First-principles data

## cubic Fe5Si3 [Im-3m]
r2SCAN meta-GGA results
distance to the convex hull: 44 meV atom⁻¹
cohesive energy E_c: 4.87 eV atom⁻¹
density of states at the Fermi level: 0.44 per eV per atom
γ_bare: 8.32 mJ/(mol K²)
calculated density: 7.28 g/cc
measured: Fe5Si3 (hexagonal, P63/mcm): density = 6.55 g/cm³